Calculated properties

| Crystal | Symmetry | Theory | Remark | Result |
|---|---|---|---|---|
| ordered LaCd0.5Zn0.5PO | P-4m2 | GGA-PBEsol | - | cell volume 146.7 Å³; number of atoms in the cell 8 |
| CsRbLi2Te2 | P4mm | PET-OMat-S (machine-learned potential) | - | cell volume 208.0 Å³; number of formula units Z 1; volume per atom 34.67 Å³ |
| CaAuGaAl | Amm2 | r²SCAN | - | cell volume 315.5 Å³; number of formula units Z 4; volume per atom 19.72 Å³ |
| Cd2AsI | P3m1 | r²SCAN+rVV10 | - | conventional cell volume 132.1 Å³; number of formula units Z 1; volume per atom 33.02 Å³ |
| NbAl | P4/nmm | WC | - | volume of the conventional unit cell (4 atoms) 68.52 Å³ |
| Sc3Ni4Si4 | Immm | r²SCAN | - | unit cell volume 310.0 Å³; number of atoms in the cell 22; volume per atom 14.09 Å³ |
| BaMnIrAs2 | I-4m2 | SevenNet-0 (machine-learned potential) | not the ground state | cell volume 218.9 Å³; number of formula units Z 2 |
| SrAu2Se2 | I41/amd | r²SCAN | - | unit cell volume 539.6 Å³; number of atoms in the cell 20 |
| NaBaHO | P4/mmm | r²SCAN | - | unit-cell volume 75.64 Å³; number of atoms in the cell 4 |
| SnGeO4 | Pmn21 | rigid-ion Morse (force field) | - | cell volume V 127.7 Å³; number of formula units Z 2 |
| CuCd2AlSe4 | I-4 | r²SCAN | - | conventional cell volume (16 atoms) 399.0 Å³; volume per atom 24.94 Å³ |
| Mg2AlSi2 | Immm | r²SCAN+SOC | - | volume of the unit cell (Z = 2) 179.5 Å³; volume per atom 17.95 Å³ |
| WC-type molybdenum monophosphide | - | PET-OMat-S (machine-learned potential) | - | volume of the unit cell (2 atoms) 28.98 Å³ |
| Na2MgGeO4 | Pc | r²SCAN | - | unit cell volume 213.4 Å³; number of atoms in the cell 16 |
| Pb2HfSnO6 | Pmm2 | MACE-MPA-0 (machine-learned potential) | - | volume of the conventional unit cell 143.9 Å³; number of formula units Z 1; volume per atom 14.39 Å³ |
| Sc2Pd3Au2 | C2/m | r²SCAN | - | unit cell volume (Z = 2) 235.3 Å³ |
| BiCuO2F | Cc | r²SCAN+rVV10 | - | unit cell volume (Z = 4) 257.6 Å³ |
| BeCd2Zn2Te5 | R3m | PET-OMat-S (machine-learned potential) | - | volume of the unit cell (hexagonal axes) 923.4 Å³; number of atoms in the cell 30 |
| Ce4PaP5 | I4/m | r²SCAN | - | unit cell volume (Z = 2) 501.0 Å³ |
| Zr2Ta4Mo2Si3Ge | C2 | N12 | - | unit cell volume 393.7 Å³; number of formula units Z 2 |
| ordered Mg0.5Cd0.5Se0.5S0.5 | Pmm2 | r²SCAN | - | cell volume V (8 atoms) 163.7 Å³ |
| NiCuAl2 | P4/mmm | GGA-PBEsol | - | unit cell volume (4 atoms) 49.00 Å³ |
| kesterite Ag2ZnGeS4 | I-4 | PET-OMat-S (machine-learned potential) | - | conventional cell volume (Z = 2) 353.0 Å³ |
| Sc3CoGa2 | P4/mmm | r²SCAN | - | cell volume 106.1 Å³; number of formula units Z 1; volume per atom 17.69 Å³ |
| Sc5RhNi4 | P4/mmm | r²SCAN | - | volume of the unit cell (Z = 1) 158.5 Å³ |
| NiPtAs2 | P-3m1 | HSE | - | volume of the unit cell 62.49 Å³; number of atoms in the cell 4; volume per atom 15.62 Å³ |
| Sr2LiAl7 | P-4m2 | GGA-PBEsol | - | cell volume V 219.5 Å³; number of atoms in the cell 10; volume per atom 21.95 Å³ |
| ordered Rb0.5K0.5BaSb | P-6m2 | GGA-PBEsol | - | unit cell volume 456.1 Å³; number of atoms in the cell 12 |
| Y6SnS4 | Cmcm | r²SCAN | - | unit cell volume (Z = 4) 1036 Å³; volume per atom 23.54 Å³ |
| wolfram (W) | - | optB88-vdW | - | cell volume V 32.18 Å³; number of atoms in the cell 2 |
| VIrSi | Pnma | r²SCAN | - | cell volume V 168.5 Å³; number of formula units Z 4; volume per atom 14.04 Å³ |
| Pb3As4 | P-43m | TPSS | - | volume of the unit cell 212.2 Å³; number of atoms in the cell 7 |